We ran PET-OMat-S (machine-learned potential) on CrFeSr2Se6 (Fm-3m, No. 225) and found that its unit cell volume is 965.6 Å³, its number of atoms in the cell is 40 and its volume per atom is 24.14 Å³.

When BiRhSr3 (C2/m, No. 12) is calculated with r2SCAN+rVV10, the unit cell volume is 709.6 Å³, the number of formula units Z is 4 and the volume per atom is 35.48 Å³.

We ran r2SCAN meta-GGA on In5NiPd4 (P4/mmm, No. 123) and found that its cell volume V is 169.9 Å³, its number of atoms in the cell is 10 and its volume per atom is 16.99 Å³.

We ran r2SCAN meta-GGA on Ga2SnAs2 (Imm2) and found that its unit cell volume (20 atoms) is 502.0 Å³ and its volume per atom is 25.10 Å³.

When In2BAs3 (P3m1) is calculated with DFT (PBEsol), the conventional cell volume (Z = 1) is 139.4 Å³ and the volume per atom is 23.23 Å³.

When Pb2AuNi (P-3m1, No. 164) is calculated with r2SCAN meta-GGA, the unit cell volume is 87.42 Å³, the number of formula units Z is 1 and the volume per atom is 21.86 Å³.

When GaMgPd4Y6 (I4/mmm, No. 139) is calculated with optPBE-vdW, the unit cell volume is 548.6 Å³, the number of atoms in the cell is 24 and the volume per atom is 22.86 Å³.

We ran r2SCAN meta-GGA on Al2Ni2PtCu (Amm2, No. 38) and found that its volume of the unit cell is 149.6 Å³ and its number of formula units Z is 2.

We ran HSE06 hybrid DFT on Ca2VO3 (C2/m) and found that its cell volume is 294.5 Å³ and its number of atoms in the cell is 24.

When W2Na2O7 (Cmce, No. 64) is calculated with DFT (PBE), the unit cell volume (Z = 8) is 1330 Å³.

When CrV3Ti2 (R-3m, No. 166) is calculated with MACE-MPA-0 (machine-learned potential) (remark: doubtful: it relaxed to a cell whose proportions differ from the given one's by over 8%), the unit cell volume (hexagonal axes, Z = 3) is 263.9 Å³.

We ran MACE-MPA-0 (machine-learned potential) on Bi4MgO8 (P-1, No. 2) and found that its cell volume V (13 atoms) is 206.3 Å³.

We ran r2SCAN+rVV10 on K2HgSnTe4 (I-42m) and found that its unit cell volume (Z = 2) is 540.0 Å³ and its volume per atom is 33.75 Å³.

We ran PET-MAD-S 1.6 (machine-learned potential) on RhLaP (I4_1md, No. 109) and found that its volume of the unit cell (Z = 4) is 247.9 Å³ and its volume per atom is 20.66 Å³.

When TiIrSi (Pnma) is calculated with DFT (PBE), the conventional cell volume is 176.0 Å³ and the number of formula units Z is 4.

We ran r2SCAN+rVV10 on RuSb (Pnma) and found that its unit-cell volume is 146.4 Å³ and its number of atoms in the cell is 8.

When ScGeSi (Cmcm, No. 63) is calculated with r2SCAN meta-GGA, the volume of the conventional unit cell (Z = 4) is 212.2 Å³ and the volume per atom is 17.68 Å³.

We ran DFT (PBEsol) on Sc8SbSi7O28 (Cm, No. 8) and found that its volume of the conventional unit cell (88 atoms) is 1028 Å³ and its volume per atom is 11.68 Å³.

We ran MACE-MPA-0 (machine-learned potential) on Cs2MoLiF6 (Fm-3m) and found that its volume of the unit cell (40 atoms) is 710.6 Å³.

We ran MACE-MPA-0 (machine-learned potential) on Al3CuNiPt (P3m1, No. 156) and found that its unit-cell volume is 79.37 Å³, its number of atoms in the cell is 6 and its volume per atom is 13.23 Å³.

When Bi2Ba4O (I4/mmm, No. 139) is calculated with DFT (PBE), the volume of the unit cell (14 atoms) is 531.6 Å³.

We ran SCAN on AlCr2C MAX phase and found that its volume of the unit cell (8 atoms) is 89.36 Å³.

When Ga5Rh6Cr (Cmmm, No. 65) is calculated with r2SCAN meta-GGA, the volume of the unit cell (24 atoms) is 325.9 Å³.

When gamma-TiAl (P4/mmm) is calculated with mBEEF, the unit cell volume (Z = 1) is 31.79 Å³.